Task: estimate the r²SCAN result for Co2Ni3As2 in Ibam.
Answer: cell volume 321.4 Å³ and number of formula units Z 4